## orthorhombic MgPt<sub>8</sub>In<sub>2</sub> (space group #71)
r2SCAN results
formation energy: -0.46 eV/atom

## monoclinic ZrMoSn<sub>2</sub>S<sub>8</sub> (space group #12)
PBEsol results
formation energy: -0.69 eV/atom